Compound & Symmetry & Functional & Remark & Result \\
\hline
AlMgSiN$_{3}$ & Cc, no. 9 & HSE & - & conventional cell volume 252.0 Å³; number of atoms in the cell 24; volume per atom 10.50 Å³ \\
Ir$_{3}$Ti & P6$_{3}$/mmc, no. 194 & r²SCAN & - & unit cell volume (8 atoms) 114.6 Å³ \\
MoTiSi$_{4}$ & Amm2, no. 38 & GGA-PBE & - & volume of the unit cell (Z = 2) 172.1 Å³ \\
mercury(II) telluride (HgTe) & F$\bar{4}$3m, no. 216 & r²SCAN & - & volume of the conventional unit cell (Z = 4) 284.7 Å³ \\
GdCa$_{2}$O$_{3}$ & P$\bar{3}$m1, no. 164 & r²SCAN & - & unit cell volume (Z = 1) 83.88 Å³ \\
GaAlSc$_{2}$Cd$_{2}$O$_{8}$ & Pm, no. 6 & GGA-PBEsol & - & volume of the unit cell 168.6 Å³; number of atoms in the cell 14; volume per atom 12.04 Å³ \\
Fe$_{4}$Pt$_{3}$Re & Fmm2, no. 42 & PET-OMat-S (machine-learned potential) & not the ground state & unit cell volume (32 atoms) 407.0 Å³ \\
Heusler SnCuNi$_{2}$ & - & SevenNet-l3i5 (machine-learned potential) & - & unit cell volume 212.8 Å³; number of formula units Z 4 \\
AlInPAs & Pmm2, no. 25 & GGA-PBEsol & - & unit cell volume (4 atoms) 96.10 Å³ \\
InCdPdPt & Pmmm, no. 47 & r²SCAN & - & volume of the unit cell (Z = 1) 69.44 Å³ \\
Pd$_{5}$CoFe$_{2}$ & P4/mmm, no. 123 & GGA-PBEsol & - & volume of the conventional unit cell 107.7 Å³; number of atoms in the cell 8; volume per atom 13.46 Å³ \\
Lu$_{2}$C$_{3}$N$_{6}$ & R$\bar{3}$c, no. 167 & r2SCAN+SOC & - & unit cell volume (hexagonal axes, Z = 6) 1001 Å³ \\